formula & space group & method & result \\
\hline
ordered HfPdCuIn$_{0.5}$Al$_{0.5}$ & P$\bar{4}$m2 & r²SCAN & size of the Cu NMR quadrupolar coupling C$_{Q}$ 4.91 MHz; highest NQR transition frequency for Cu 2.65 MHz; zz component of the In electric-field-gradient tensor in its principal axis system 0.87 ×10²¹ V/m²; In-site field-gradient asymmetry parameter 0.00; size of the In NMR quadrupolar coupling C$_{Q}$ 16.2 MHz; highest NQR transition frequency for In 2.69 MHz \\
KCaMnBr$_{6}$ & P$\bar{3}$1c & r²SCAN+U+rVV10 & size of the Ca NMR quadrupolar coupling C$_{Q}$ 0.672 MHz; highest NQR transition frequency for Ca 0.144 MHz; zz component of the Mn electric-field-gradient tensor in its principal axis system -0.57 ×10²¹ V/m²; Mn-site field-gradient asymmetry parameter 0.00; size of the Mn NMR quadrupolar coupling C$_{Q}$ 4.52 MHz; highest NQR transition frequency for Mn 1.36 MHz \\
SrGaTeO$_{6}$ & P$\bar{3}$1c & r²SCAN & size of the O NMR quadrupolar coupling C$_{Q}$ 4.83 MHz; highest NQR transition frequency for O 1.30 MHz \\
MgSbS$_{2}$Br & C2/m & r²SCAN+rVV10 & size of the Br NMR quadrupolar coupling C$_{Q}$ 69.6 MHz; highest NQR transition frequency for Br 34.9 MHz \\
Eu$_{2}$Mg(BO$_{3}$)$_{2}$ & C2/m & r²SCAN & size of the Mg NMR quadrupolar coupling C$_{Q}$ 4.64 MHz; highest NQR transition frequency for Mg 1.29 MHz; zz component of the B electric-field-gradient tensor in its principal axis system 2.65 ×10²¹ V/m²; B-site field-gradient asymmetry parameter 0.06; size of the B NMR quadrupolar coupling C$_{Q}$ 2.60 MHz; highest NQR transition frequency for B 1.30 MHz \\
Sc$_{4}$Ni$_{7}$Ge$_{6}$ & Im$\bar{3}$m & r²SCAN & size of the Ge NMR quadrupolar coupling C$_{Q}$ 24.3 MHz; highest NQR transition frequency for Ge 4.05 MHz \\
Fr$_{2}$SeI$_{4}$ & I4/mmm & r²SCAN+rVV10 & size of the I NMR quadrupolar coupling C$_{Q}$ 988 MHz; highest NQR transition frequency for I 296 MHz \\
Rb$_{2}$MgIBr$_{3}$ & Immm & r²SCAN+rVV10 & size of the Mg NMR quadrupolar coupling C$_{Q}$ 2.83 MHz; highest NQR transition frequency for Mg 0.802 MHz; zz component of the I electric-field-gradient tensor in its principal axis system 22.7 ×10²¹ V/m²; I-site field-gradient asymmetry parameter 0.11; size of the I NMR quadrupolar coupling C$_{Q}$ 378 MHz; highest NQR transition frequency for I 113 MHz \\
BiScSe$_{3}$ & R3m & r²SCAN+rVV10 & size of the Bi NMR quadrupolar coupling C$_{Q}$ 1.82 MHz; highest NQR transition frequency for Bi 0.303 MHz \\
Ti$_{3}$VGa$_{2}$ & Cmmm & r²SCAN & size of the Ga NMR quadrupolar coupling C$_{Q}$ 6.80 MHz; highest NQR transition frequency for Ga 3.40 MHz \\
SrPdZnSb$_{2}$ & P4/nmm & r²SCAN & size of the Pd NMR quadrupolar coupling C$_{Q}$ 72.1 MHz; highest NQR transition frequency for Pd 21.6 MHz; zz component of the Zn electric-field-gradient tensor in its principal axis system -1.21 ×10²¹ V/m²; Zn-site field-gradient asymmetry parameter 0.00; size of the Zn NMR quadrupolar coupling C$_{Q}$ 3.56 MHz; highest NQR transition frequency for Zn 1.07 MHz \\
Sr$_{2}$Au$_{4}$ZnSn$_{3}$ & P$\bar{4}$m2 & r²SCAN & size of the Zn NMR quadrupolar coupling C$_{Q}$ 3.39 MHz; highest NQR transition frequency for Zn 1.02 MHz \\